First-principles data

Ga2ZnMg4 (space group R-3m, No. 166); r2SCAN meta-GGA; calculated band gap 0.00 eV
Co2Mo (space group Fd-3m, No. 227); r2SCAN meta-GGA; calculated band gap 0.00 eV
Sn2FeSc2 (space group C2/m, No. 12); HSE06 hybrid DFT; calculated band gap 0.00 eV
TlLi2AsS4 (space group I-42m, No. 121); AM05; calculated band gap 1.27 eV
W3Ta (space group P4/mmm, No. 123); OFR2; calculated band gap 0.00 eV
Ag2BaS2 (space group I4/mmm, No. 139); HSE06 hybrid DFT; calculated band gap 1.92 eV
VInSe2 (space group Cm, No. 8); HSE06 hybrid DFT; calculated band gap 0.41 eV
Ti4GaC2As (space group P-6m2), (11-20) surface, 4.6 Å film; DFT (PBEsol); calculated band gap 0.00 eV
Ni4InSn2Sb (space group I4/mmm); PBEsol+DMFT; calculated band gap 0.00 eV
calcium carbide (CaC2) (space group I4/mmm, No. 139); PBE0; calculated band gap 3.06 eV
ordered LiVSe2.5S0.5 (space group P1, No. 1); mBJ; calculated band gap 1.00 eV
CdBeSi2As4 (space group I-4, No. 82); HSE06 hybrid DFT; calculated band gap 1.80 eV